{"compound": "EuAu2Ge2", "space_group": "I4/mmm, no. 139", "method": "DFT-r2SCAN", "DOS at the Fermi level [per eV per atom]": 0.44}
{"compound": "Ca2Rh3IrSi4", "space_group": "P-4m2, no. 115", "method": "DFT-r2SCAN", "DOS at the Fermi level [per eV per atom]": 0.43}
{"compound": "HfCuSi", "space_group": "I4/mmm, no. 139", "method": "DFT-r2SCAN", "DOS at the Fermi level [per eV per atom]": 0.28}
{"compound": "LaFeNi2", "space_group": "R-3m, no. 166", "method": "DFT-r2SCAN", "DOS at the Fermi level [per eV per atom]": 0.70}
{"compound": "Y2PdSb2", "space_group": "P63mc", "method": "r2SCAN+rVV10", "DOS at the Fermi level [per eV per atom]": 0.085}
{"compound": "HfIr6Al5", "space_group": "Immm, no. 71", "method": "DFT-r2SCAN", "DOS at the Fermi level [per eV per atom]": 0.24}
{"compound": "C16H22Fe3N2O20P4", "space_group": "P-1, no. 2", "method": "r2SCAN+rVV10", "DOS at the Fermi level [per eV per atom]": 0.15}
{"compound": "Tl2SnTe5", "space_group": "I4/mcm", "method": "r2SCAN+rVV10", "DOS at the Fermi level [per eV per atom]": 0.021}
{"compound": "Mg2Pd3Cu2", "space_group": "C2/m, no. 12", "method": "DFT-r2SCAN", "DOS at the Fermi level [per eV per atom]": 0.34}
{"compound": "MnFe3Pd12", "space_group": "P4/mmm", "method": "DFT-r2SCAN", "DOS at the Fermi level [per eV per atom]": 0.58}
{"compound": "ZrCu2Zn3", "space_group": "P63/mmc, no. 194", "method": "DFT-r2SCAN", "DOS at the Fermi level [per eV per atom]": 0.38}
{"compound": "CoCrGeO6", "space_group": "P42nm", "method": "r2SCAN+U", "DOS at the Fermi level [per eV per atom]": 0.088}